First-principles data

Q: What does PET-OMat-S+D3(BJ) (machine-learned potential) give for CdZn3SeTe3 (space group Amm2)?
A: The bulk modulus is 49 GPa.

Task: estimate the r²SCAN result for K2MgS4Si (space group No. 121).
Answer: lowest zone-centre optic mode frequency (negative when imaginary) 85.65 cm^-1